First-principles data

When Sc4SnO2Se (space group P-6m2) is calculated with MACE-MPA-0 (machine-learned potential), the lowest q = 0 optical phonon frequency ν_opt (minus sign if imaginary) is 66.33 cm⁻¹. When Mn3Si (space group Pmm2, #25) is calculated with DFT-r2SCAN, the largest sphere-integrated spin magnetic moment is 3.35 μ_B. In the lab, Mn3Si (Heusler type, Fm-3m) shows an ordered moment of 0.2 μB (for Mn, Mn II site, approximate).